{"compound": "W2OsB2", "space_group": "Pnnm, orthorhombic", "method": "r²SCAN", "interband ε_2 at 3 eV": 19, "interband ε_2 at 5 eV": 14}
{"compound": "Ca2HfTiO6", "space_group": "P21/c, monoclinic", "method": "r²SCAN", "principal component of the electric field gradient at the calcium site [×10²¹ V/m²]": -2.26, "EFG asymmetry (Ca)": 0.08, "magnitude of e²qQ/h at the Ca site [MHz]": 2.23, "frequency of the uppermost Ca NQR line [MHz]": 0.477, "principal component of the electric field gradient at the hafnium site [×10²¹ V/m²]": 3.83, "EFG asymmetry (Hf)": 0.94}